Calculated properties

1. trigonal TiNi (#147): MEAM (force field) conventional cell volume 242.9 Å³, number of formula units Z 9, volume per atom 13.49 Å³
2. orthorhombic Cu$_5$Pt$_6$W (#65): DFT-r2SCAN conventional cell volume 332.6 Å³, number of atoms in the cell 24